Simulation summary

Calculations on BaCa2Mg (Fm-3m) with HSE06 yield a volume of the unit cell of 638.7 Å³ and a number of formula units Z of 4.

With r²SCAN, we obtain for NaCa2N (Cmcm) a volume of the unit cell (Z = 4) of 433.1 Å³.

With PBE, we obtain for Ni11P2 (C2/m) a volume of the unit cell of 285.7 Å³ and a number of atoms in the cell of 26.

With PBE, we obtain for trigonal RbAu₃PI (P3m1) a volume of the unit cell (Z = 1) of 212.0 Å³.

With HSE06+D3, we obtain for monoclinic Ga₂SeS (Cm) a volume of the unit cell of 198.0 Å³, a number of formula units Z of 2 and a volume per atom of 24.75 Å³.

Calculations on trirutile Bi₂MgO₆ with r2SCANh yield a volume of the unit cell (18 atoms) of 225.5 Å³.

With PBE, we obtain for monoclinic Hf-Nb compound HfNb (P2₁/m) a volume of the unit cell of 80.50 Å³, a number of formula units Z of 2 and a volume per atom of 20.12 Å³.

With PET-OMat-S (machine-learned potential), we obtain for Ni4GeSi3 (Cmc21) (remark: doubtful: it relaxed to a cell whose proportions differ from the given one's by over 8%) a volume of the unit cell of 399.8 Å³ and a number of formula units Z of 4.

Calculations on RbTl3I4 (Cmmm) with r²SCAN yield a volume of the unit cell of 728.2 Å³ and a number of atoms in the cell of 16.

With r²SCAN, we obtain for rhombohedral Ca₂Mg₃CdNiS₇ (R3m) a volume of the unit cell (hexagonal axes, 42 atoms) of 797.2 Å³ and a volume per atom of 18.98 Å³.

Calculations on trigonal calcium copper aluminum antimonide CaCuAlSb₂ (P3m1) with MACE-MPA-0 (machine-learned potential) yield a volume of the unit cell of 132.5 Å³ and a number of atoms in the cell of 5.

Calculations on MgCdO2 (P4/mmm) with PBE yield a volume of the unit cell of 47.70 Å³ and a number of formula units Z of 1.

With PBE+U, we obtain for ilmenite MgTiO₃ a volume of the unit cell (hexagonal axes, 30 atoms) of 322.4 Å³.

Calculations on MoSi2-type FeAl₂ with r²SCAN yield a volume of the unit cell of 75.90 Å³ and a number of atoms in the cell of 6.

Calculations on hexagonal ytterbium tantalum boride YbTa₂B₆ (P6/mmm) with r²SCAN yield a volume of the unit cell of 87.48 Å³, a number of formula units Z of 1 and a volume per atom of 9.720 Å³.

Calculations on tetragonal Pd-Cu-In compound Pd₂CuIn (I4/mmm) with PET-OMat-S (machine-learned potential) yield a volume of the unit cell (8 atoms) of 125.4 Å³ and a volume per atom of 15.68 Å³.